Calculated properties

Task: estimate the HSE06 result for antisite Mg on the Sn sublattice in Mg6SnO8 (Fm-3m, no. 225) (remark: further charges may be stable; The perfect crystal gains by a distortion that a defect or a carrier set off in another calculation, so it is probably unstable at 0 K, and these numbers are for the undistorted form).
Answer: ε(-/2-) − Ev 1.68 eV and Ec − ε(-/2-) 3.90 eV

Q: What does r²SCAN with HSE06 band edges give for C on the Sn site in Nb2NiRuSn2 (I-42d, no. 122)?
A: The ε(4+/3+) − Ev is 0.26 eV and the Ec − ε(4+/3+) is 0.31 eV.

Q: What does r²SCAN+rVV10 with HSE06 band edges give for N on the Se site in Cu2Al2Te3Se (C2, no. 5)?
A: The ε(0/-) − Ev is 0.06 eV and the Ec − ε(0/-) is 1.99 eV.

Task: estimate the HSE06 result for La on the Sr site in Sr2NbN3 (C2/c, no. 15) (8f site at (0.23, 0.12, 0.42)).
Answer: ε(+/0) − Ev 2.89 eV, Ec − ε(+/0) 0.47 eV, ε(0/-) − Ev 3.10 eV and Ec − ε(0/-) 0.26 eV

Task: estimate the r2SCAN result for a Cu–C defect pair (Cu_i–C_O) in alpha-quartz silicon dioxide (P3221, no. 154).
Answer: ε(2+/+) − Ev 0.28 eV, ε(+/0) − Ev 2.31 eV and ε(0/-) − Ev 4.58 eV

Q: What does DD-RSH-CAM give for antisite N on the O sublattice in Zr2ON2 (P1, no. 1) (site 1a: 0.29 0.3 0.82) (remark: further charges may be stable)?
A: The ε(0/-) − Ev is 0.34 eV and the Ec − ε(0/-) is 2.60 eV.

Q: What does r²SCAN with HSE06 band edges give for a Si vacancy in Zn2Si2As3P (C2, no. 5)?
A: The ε(2-/3-) − Ev is 1.29 eV, the Ec − ε(2-/3-) is 0.50 eV, the ε(3-/4-) − Ev is 1.67 eV and the Ec − ε(3-/4-) is 0.12 eV.

Task: estimate the HSE06 result for P on the S site in zirconium trisulfide (ZrS3) (P21/m, no. 11) (reduced coordinates (0.03, 0.25, 0.83), position 2e).
Answer: ε(0/-) − Ev 1.29 eV and Ec − ε(0/-) 0.69 eV

Q: What does HSE06 give for a vacancy of Al next to interstitial H in alpha-Al2O3 (R-3c) (remark: the host may rearrange around v_Al–H_i(-4); v_Al–H_i(-4) may not be converged)?
A: The ε(2-/4-) − Ev is 7.22 eV and the Ec − ε(2-/4-) is 0.89 eV.

Task: estimate the HSE06 result for antisite Ba on the Bi sublattice in monoclinic Ba2BiTaO6 (remark: The perfect crystal gains by a distortion that a defect or a carrier set off in another calculation, so it is probably unstable at 0 K, and these numbers are for the undistorted form).
Answer: ε(+/-) − Ev 0.45 eV and Ec − ε(+/-) 3.09 eV

Task: estimate the r²SCAN with HSE06 band edges result for interstitial K in K3Zn2F7 (I4/mmm).
Answer: ε(+/0) − Ev 6.50 eV and Ec − ε(+/0) 0.13 eV

Q: What does r²SCAN with HSE06 band edges give for a Mg vacancy in BaMgO2 (Cmcm, no. 63)?
A: The ε(2+/+) − Ev is 0.65 eV, the Ec − ε(2+/+) is 4.04 eV, the ε(-/2-) − Ev is 1.58 eV and the Ec − ε(-/2-) is 3.10 eV.

Task: estimate the r²SCAN with HSE06 band edges result for S on the N site in chalcopyrite-type CuPN2.
Answer: ε(+/-) − Ev 2.48 eV and Ec − ε(+/-) 0.80 eV

Q: What does DD-RSH-CAM give for a B vacancy in CaMgB14 (Imma, no. 74) (8h site at (0, 0.14, 0.38))?
A: The ε(0/-) − Ev is 1.38 eV, the Ec − ε(0/-) is 0.43 eV, the ε(-/2-) − Ev is 1.64 eV and the Ec − ε(-/2-) is 0.18 eV.

Task: estimate the r²SCAN with HSE06 band edges result for Zr on Sc's site in ScInS2 (R-3m).
Answer: ε(+/0) − Ev 0.83 eV and Ec − ε(+/0) 0.00 eV

Q: What does DD-RSH-CAM give for F on O's site in BaAg2MgV2O8 (P-3) (site 2d at 1/3 2/3 0.98)?
A: The ε(+/0) − Ev is 2.63 eV.

Task: estimate the HSE06 result for antisite Mo on the Mg sublattice in Mg3MoN4 (Pmn21, no. 31) (4b position, fractional coordinates 0.25, 0.33, 0.5).
Answer: ε(+/0) − Ev 3.01 eV, Ec − ε(+/0) 1.24 eV, ε(0/-) − Ev 3.87 eV and Ec − ε(0/-) 0.38 eV

Task: estimate the r²SCAN with HSE06 band edges result for Co on the Hf site in CuInHfS4 (Imma, no. 74).
Answer: ε(0/-) − Ev 0.02 eV, Ec − ε(0/-) 1.28 eV, ε(-/2-) − Ev 1.18 eV and Ec − ε(-/2-) 0.11 eV

Task: estimate the r²SCAN+rVV10 with HSE06 band edges result for a Mg vacancy in MgCd3Se4 (P-43m, no. 215).
Answer: ε(-/2-) − Ev 1.21 eV and Ec − ε(-/2-) 0.83 eV

Q: What does DD-RSH-CAM give for Cl on the S site in Ba3Sb2S7 (C2/c, no. 15) (8f site at (0.25, 0.1, 0.63))?
A: The ε(+/-) − Ev is 1.61 eV and the Ec − ε(+/-) is 1.68 eV.

Task: estimate the HSE06 result for Li on the Cd site in chalcopyrite cadmium germanium phosphide.
Answer: ε(0/-) − Ev 0.02 eV and Ec − ε(0/-) 1.65 eV

Task: estimate the HSE06 result for a P vacancy in K2AuP (Cmcm, no. 63).
Answer: ε(+/0) − Ev 1.46 eV and Ec − ε(+/0) 0.04 eV

Task: estimate the r²SCAN with HSE06 band edges result for Mg on Er's site in NaErS2 (R-3m) (remark: 4f levels left out).
Answer: ε(0/-) − Ev 0.50 eV and Ec − ε(0/-) 2.75 eV

Q: What does r²SCAN+rVV10 with HSE06 band edges give for antisite Mg on the Al sublattice in Mg2Al2Se5 (P-3m1, no. 164) (remark: further charges may be stable)?
A: The ε(0/-) − Ev is 0.57 eV and the Ec − ε(0/-) is 1.56 eV.

Q: What does r²SCAN with HSE06 band edges give for a native O interstitial in KTlO2 (R-3m, no. 166)?
A: The ε(+/0) − Ev is 0.99 eV and the Ec − ε(+/0) is 1.09 eV.

Q: What does PBE0 give for an In–C defect pair (In_Ga–C_O) in monoclinic gallia (remark: the host may rearrange around C_O–In_Ga(+2))?
A: The ε(3+/2+) − Ev is 2.57 eV and the ε(2+/0) − Ev is 2.70 eV.

Task: estimate the r²SCAN with HSE06 band edges result for Zr on the Sc site in scheelite-type scandium vanadate (remark: further charges may be stable).
Answer: ε(+/0) − Ev 3.23 eV and Ec − ε(+/0) 0.75 eV

Q: What does HSE06 give for a Zr vacancy in Hf3ZrO8 (P-1, no. 2) (remark: further charges may be stable)?
A: The ε(+/0) − Ev is 0.63 eV, the Ec − ε(+/0) is 4.89 eV, the ε(0/4-) − Ev is 2.00 eV and the Ec − ε(0/4-) is 3.51 eV.

Q: What does r2SCAN give for an O–H defect pair (O_i–H_i) in β-silicon nitride (P63/m, no. 176) (remark: the host may rearrange around H_i–O_i(-1))?
A: The ε(+/-) − Ev is 0.54 eV and the ε(-/3-) − Ev is 4.51 eV.

Q: What does HSE06 give for a S vacancy in AgGaSeS (I212121, no. 24)?
A: The ε(2+/0) − Ev is 0.82 eV, the Ec − ε(2+/0) is 1.05 eV, the ε(0/-) − Ev is 1.50 eV and the Ec − ε(0/-) is 0.36 eV.

Task: estimate the r²SCAN with HSE06 band edges result for Cl on the O site in silver orthosilicate (Ag4SiO4) (P42/n, no. 86) (remark: further charges may be stable).
Answer: ε(+/0) − Ev 1.71 eV and Ec − ε(+/0) 0.14 eV

Q: What does HSE06 give for As on Te's site in IrSbTe (P213)?
A: The ε(0/-) − Ev is 0.00 eV and the Ec − ε(0/-) is 1.26 eV.